crystal, space group, functional, result
Eu2YTaO7, Cmcm, r²SCAN, "a-axis hole mass m_h,a 3.3 mₑ; hole effective mass along the b axis 4.2 mₑ; m*_h,∥c 4.4 mₑ"
KNaMgCl4, P2_1/m, r2SCAN+rVV10, hole effective mass along the b axis 0.80 mₑ